When Ac12Mg8Ir5 in F-43m is calculated with DFT (PBEsol), the cell volume is 3018 Å³ and the number of atoms in the cell is 100. When PrO2H2Cl in P21/m is calculated with r2SCAN meta-GGA, the unit cell volume is 156.1 Å³ and the number of formula units Z is 2. We ran DFT (PBEsol) on Zr2S in P-3m1 and found that its cell volume V is 59.01 Å³ and its number of formula units Z is 1. When AlGa5P4As2 in Pmm2 is calculated with r2SCAN meta-GGA, the cell volume V (Z = 1) is 253.2 Å³. When HgCa2O3 in P-3m1 is calculated with MACE-MPA-0 (machine-learned potential), the cell volume (6 atoms) is 86.76 Å³. We ran r²SCAN+rVV10 on Pu2Ba2CsO6F in Cmcm and found that its volume of the unit cell (Z = 4) is 884.2 Å³. We ran EAM (force field) on Pt2Fe5 in C2/m and found that its cell volume V is 163.1 Å³ and its number of atoms in the cell is 14. When GaAlIn4P2As4 in Cm is calculated with SevenNet-l3i5+D3(BJ) (machine-learned potential), the unit cell volume (Z = 2) is 615.6 Å³. When YN2 in Fm-3m is calculated with DFT-LDA, the unit cell volume is 157.8 Å³ and the number of formula units Z is 4. We ran DFT (PBEsol) on Pt6Zn8Al in R-3 and found that its volume of the conventional unit cell (hexagonal axes) is 712.7 Å³ and its number of atoms in the cell is 45. When MnAsP4 in Pna21 is calculated with DFT (PBE), the volume of the conventional unit cell is 382.1 Å³ and the number of atoms in the cell is 24. We ran r2SCAN meta-GGA on Ni8MnV3 in Fmmm and found that its cell volume V is 534.7 Å³ and its number of formula units Z is 4. We ran r²SCAN+rVV10 on NaLi2Bi in Fm-3m and found that its unit cell volume is 332.3 Å³ and its number of atoms in the cell is 16. We ran DFT (PBEsol) on BiNbTi2 in P4/mmm and found that its conventional cell volume (Z = 1) is 73.68 Å³. When AlGa2Cu3O6 in C2/m is calculated with DFT-LDA, the unit cell volume is 246.7 Å³, the number of atoms in the cell is 24 and the volume per atom is 10.28 Å³. When VCrO4 in I41md is calculated with PBE+U, the volume of the unit cell is 242.6 Å³, the number of formula units Z is 4 and the volume per atom is 10.11 Å³. We ran r²SCAN+SOC on WTaGe in P4/nmm and found that its conventional cell volume (6 atoms) is 98.14 Å³. We ran PET-OMat-S (machine-learned potential) on InBSb2 in P3m1 and found that its unit cell volume (4 atoms) is 103.1 Å³. When ilmenite-type MnGeO3 in R-3 is calculated with r²SCAN+rVV10, the unit cell volume (hexagonal axes) is 309.6 Å³ and the number of formula units Z is 6. When NiV3 in Pm-3n is calculated with DFT (PBEsol), the cell volume (8 atoms) is 97.92 Å³. We ran HSE06 hybrid DFT on LiNaTeO4 in I-4 and found that its volume of the conventional unit cell (14 atoms) is 231.6 Å³. When SrHfZn2 in P4/mmm is calculated with DFT (PBEsol), the unit cell volume is 84.93 Å³ and the number of formula units Z is 1. We ran r2SCAN meta-GGA on NaNbB2O6 in R-3c and found that its unit cell volume (hexagonal axes, Z = 6) is 669.6 Å³. We ran r2SCAN meta-GGA on RbPN2 in Fd-3m and found that its volume of the unit cell (32 atoms) is 416.8 Å³ and its volume per atom is 13.02 Å³. We ran r²SCAN+rVV10 on CdMgSe2 in P-4m2 and found that its conventional cell volume is 108.6 Å³, its number of formula units Z is 1 and its volume per atom is 27.14 Å³. When IrCo4WB2 in P21/m is calculated with r2SCAN meta-GGA, the cell volume V is 164.2 Å³ and the number of formula units Z is 2. We ran SOGGA11-X on CdMg2Te3 in Cmc21 and found that its cell volume is 832.9 Å³, its number of formula units Z is 4 and its volume per atom is 34.70 Å³. We ran r²SCAN+U on beta-Fe2O3 and found that its volume of the unit cell is 836.0 Å³ and its number of atoms in the cell is 80. When Chevrel-phase Mo6SmS8 is calculated with r2SCAN meta-GGA, the cell volume (hexagonal axes) is 828.0 Å³ and the number of formula units Z is 3. We ran r2SCAN meta-GGA on FeSi4 in Fmmm and found that its cell volume V (Z = 4) is 280.7 Å³ and its volume per atom is 14.03 Å³. We ran PET-OMat-S (machine-learned potential) on SrCrO2 in P4/mmm and found that its unit cell volume (4 atoms) is 57.49 Å³ and its volume per atom is 14.37 Å³. We ran r²SCAN+U on FeCuAtO6 in P42nm and found that its unit-cell volume (18 atoms) is 205.4 Å³.